{"compound": "Sr2PbO4-type dicadmium stannate", "method": "BEEF-vdW", "unit cell volume (Z = 2) [Å³]": 187.3}
{"compound": "CoW", "space_group": "Pmma, no. 51", "method": "BLYP", "unit cell volume [Å³]": 54.62, "number of formula units Z": 2, "volume per atom [Å³]": 13.66}
{"compound": "Cu2S5Y2Zn", "space_group": "Cm, no. 8", "method": "MACE-MPA-0+D3(BJ) (machine-learned potential)", "unit cell volume (20 atoms) [Å³]": 414.6}
{"compound": "AgCl6Nb", "space_group": "C2, no. 5", "method": "r2SCAN+rVV10", "unit cell volume (32 atoms) [Å³]": 822.7, "volume per atom [Å³]": 25.71}
{"compound": "AlCu6Zn5", "space_group": "Cmmm, no. 65", "method": "PET-MAD-S 1.6 (machine-learned potential)", "unit cell volume [Å³]": 299.7, "number of formula units Z": 2}
{"compound": "Ti3VC2Sn2", "space_group": "P3m1", "method": "r2SCAN", "unit cell volume [Å³]": 116.1, "number of formula units Z": 1}
{"compound": "Cs2Se3Zr", "space_group": "Cmcm, no. 63", "method": "HSE06", "unit cell volume [Å³]": 917.7, "number of formula units Z": 4}
{"compound": "Fe7Ir", "space_group": "Im-3m, no. 229", "method": "r2SCAN", "unit cell volume (Z = 2) [Å³]": 195.7, "volume per atom [Å³]": 12.23}
{"compound": "Au4BaMgSn2", "space_group": "R-3m, no. 166", "method": "r2SCAN", "unit cell volume (hexagonal axes, Z = 3) [Å³]": 565.2, "volume per atom [Å³]": 23.55}
{"compound": "Ga2HfNi4Sc", "space_group": "P-6m2, no. 187", "method": "r2SCAN", "unit cell volume [Å³]": 113.5, "number of atoms in the cell": 8}
{"compound": "HgP2Pd2S2", "space_group": "P2_1/c, no. 14", "method": "r2SCAN+rVV10", "unit cell volume (Z = 2) [Å³]": 291.8, "volume per atom [Å³]": 20.84}
{"compound": "Cu2In2SSe3", "space_group": "C2, no. 5", "method": "MS1", "unit cell volume (16 atoms) [Å³]": 380.8}
{"compound": "Mg2Y", "space_group": "P6_3/mmc, no. 194", "method": "PBE", "unit cell volume (Z = 4) [Å³]": 312.1}
{"compound": "Al2CaHfO6", "space_group": "I-42m, no. 121", "method": "PBEsol", "unit cell volume (20 atoms) [Å³]": 193.9}
{"compound": "C4Mo2SiTi", "space_group": "P3m1, no. 156", "method": "SCAN", "unit cell volume (Z = 1) [Å³]": 97.23}
{"compound": "Co6GaInSc4", "space_group": "P-3m1, no. 164", "method": "r2SCAN", "remark": "doubtful: it relaxed to a cell whose proportions differ from the given one's by over 8%", "unit cell volume [Å³]": 183.0, "number of formula units Z": 1, "volume per atom [Å³]": 15.25}
{"compound": "NbGe2 (niobium digermanide)", "space_group": "Cccm, no. 66", "method": "r2SCAN", "unit cell volume [Å³]": 389.3, "number of formula units Z": 8}
{"compound": "MgPbSnTe3", "space_group": "Imm2, no. 44", "method": "r2SCAN+SOC", "unit cell volume [Å³]": 376.6, "number of atoms in the cell": 12}
{"compound": "Cu2Se3Si", "space_group": "Cmc2_1, no. 36", "method": "r2SCAN+D4", "unit cell volume (Z = 4) [Å³]": 490.1, "volume per atom [Å³]": 20.42}
{"compound": "AlMoNSi", "space_group": "P6_3mc, no. 186", "method": "SCAN+rVV10", "unit cell volume (Z = 2) [Å³]": 95.18, "volume per atom [Å³]": 11.90}
{"compound": "BaO6S2", "space_group": "R3, no. 146", "method": "PBEsol+D3(BJ)", "unit cell volume (hexagonal axes) [Å³]": 510.6, "number of formula units Z": 3, "volume per atom [Å³]": 18.91}
{"compound": "Ni2PdPt", "space_group": "C2/m, no. 12", "method": "PBEsol", "unit cell volume (Z = 2) [Å³]": 102.8}
{"compound": "AlSi3Y2", "space_group": "P-6m2, no. 187", "method": "r2SCAN", "unit cell volume [Å³]": 118.2, "number of formula units Z": 1}
{"compound": "pyrite-type silicon(IV) oxide", "method": "BKS (force field)", "unit cell volume (Z = 4) [Å³]": 85.55}
{"compound": "Al2GaN4Sc", "space_group": "Cm, no. 8", "method": "PBEsol", "unit cell volume [Å³]": 149.3, "number of atoms in the cell": 16}
{"compound": "TaZr5", "space_group": "Cm, no. 8", "method": "r2SCAN", "unit cell volume [Å³]": 267.8, "number of atoms in the cell": 12, "volume per atom [Å³]": 22.32}
{"compound": "B2 ScRu", "space_group": "Pm-3m", "method": "r2SCAN", "unit cell volume (2 atoms) [Å³]": 32.57, "volume per atom [Å³]": 16.28}
{"compound": "Y6InAs2Te3", "space_group": "C2/m", "method": "r2SCAN+rVV10", "unit cell volume (24 atoms) [Å³]": 663.4}
{"compound": "LaSb2Te", "space_group": "Cmcm, no. 63", "method": "r2SCAN+rVV10", "unit cell volume (Z = 4) [Å³]": 503.8}
{"compound": "TaVW4", "space_group": "P4/mmm, no. 123", "method": "r2SCAN", "unit cell volume (Z = 1) [Å³]": 94.31}
{"compound": "TiBiFe2O6", "space_group": "R3", "method": "PET-OMat-S (machine-learned potential)", "remark": "not the ground state", "unit cell volume (hexagonal axes, Z = 3) [Å³]": 364.7, "volume per atom [Å³]": 12.16}
{"compound": "ClH2LaS2", "space_group": "P2_1/m, no. 11", "method": "r2SCAN", "unit cell volume (Z = 2) [Å³]": 237.0}